At the DFT-r2SCAN level, Ni3Al7 [Im-3m] shows a cell volume V of 571.6 Å³ and a number of atoms in the cell of 40.

At the DFT-PBEsol level, Au1 Mo3 [Pm-3n, no. 223] shows a unit-cell volume (Z = 2) of 124.6 Å³ and a volume per atom of 15.57 Å³.

According to DFT-PBEsol, Cd2 Hg1 Mg2 O6 Zn1 [Cm, no. 8] has a conventional cell volume (24 atoms) of 336.1 Å³.

According to revPBE, Al1 Au1 La1 Mg1 [F-43m, no. 216] has a volume of the conventional unit cell of 379.0 Å³ and a number of atoms in the cell of 16.

At the SCAN+rVV10 level, La2OS2 [Ibam] shows a conventional cell volume (Z = 4) of 445.1 Å³ and a volume per atom of 22.26 Å³.

At the PET-MAD-S 1.6 (machine-learned potential) level, Ta2AgCu [P4mm] shows a cell volume V (4 atoms) of 65.58 Å³.

According to DFT-r2SCAN, Hf1 Mg2 Zn6 [P6/mmm, no. 191] has a unit-cell volume of 147.7 Å³ and a number of formula units Z of 1.

According to DFT-PBE, D022-TiGa₃ has a unit cell volume (8 atoms) of 127.4 Å³.

According to r2SCAN+rVV10, As1 Ga8 La16 N23 [P2, no. 3] has a volume of the conventional unit cell of 768.5 Å³ and a number of formula units Z of 1.

According to CHGNet 0.3.0 (machine-learned potential), Ni has a volume of the conventional unit cell (4 atoms) of 43.00 Å³ and a volume per atom of 10.75 Å³.

At the PET-OMat-S (machine-learned potential) level, Pb1 Rh2 Si1 Y2 [Imma, no. 74] shows a unit-cell volume (24 atoms) of 512.2 Å³.

According to SevenNet-l3i5 (machine-learned potential), O1 Zn1 [I4/m, no. 87] has a cell volume V (Z = 8) of 235.7 Å³.

At the r2SCAN+D3(BJ) level, Bi5 Sb1 Te9 [Cm, no. 8] shows a cell volume of 1040 Å³ and a number of formula units Z of 2.

At the rVV10 level, S5 Te1 Zr3 [P31m, no. 157] shows a conventional cell volume (Z = 1) of 225.7 Å³ and a volume per atom of 25.08 Å³.

At the SevenNet-l3i5 (machine-learned potential) level, Sc2ZrZn [P4/mmm] shows a unit cell volume (4 atoms) of 87.04 Å³.

At the DFT-PBEsol level, Cd1 Pb2 S1 Te2 [P-3m1, no. 164] shows a volume of the unit cell of 171.2 Å³ and a number of formula units Z of 1.